First-principles data

According to HSE06+D3, AlCl6Sc in C2 has an average Sc-site bond length (6 nearest neighbors) of 2.487 Å.